Computed values

| formula | symmetry | theory | result |
|---|---|---|---|
| Cu₂Al₂SeS₃ | Cmm2, No. 35 | HSE06+D3 | unit-cell volume (16 atoms) 297.6 Å³; volume per atom 18.60 Å³ |
| Pb₂OF₂ | P4₂/mcm, No. 132 | HSE06 | unit cell volume 208.6 Å³; number of atoms in the cell 10; volume per atom 20.86 Å³ |
| CdRuNiPb | F4̄3m, No. 216 | LAK | unit cell volume (16 atoms) 284.1 Å³ |
| C₂H₆N₄Se₂ | P2₁/c, No. 14 | HSE06+D3 | unit-cell volume (Z = 2) 321.7 Å³ |
| Sr5(BO3)3I | C2221 | PBE0 | volume of the conventional unit cell 1116 Å³; number of formula units Z 4 |
| Ti₃W₂ | R3̄m, No. 166 | LDA | unit cell volume (hexagonal axes, 15 atoms) 232.0 Å³ |
| Y₃Pt₅Al₄Si₂ | Immm, No. 71 | r²SCAN | unit-cell volume (28 atoms) 485.5 Å³; volume per atom 17.34 Å³ |
| AgIn₂S₃Cl | Imm2, No. 44 | r²SCAN | unit-cell volume (Z = 4) 656.6 Å³; volume per atom 23.45 Å³ |
| Y₂Pd₃Au₄ | C2/m, No. 12 | r²SCAN | cell volume V 330.8 Å³; number of formula units Z 2; volume per atom 18.38 Å³ |
| TaNbSi | Fmmm, No. 69 | r²SCAN | cell volume V (24 atoms) 387.6 Å³ |
| BaLaZn₄ | P6/mmm, No. 191 | PBEsol | conventional cell volume 145.3 Å³; number of atoms in the cell 6 |
| CdZnSe₂ | P4̄m2, No. 115 | LDA | unit cell volume 98.95 Å³; number of formula units Z 1 |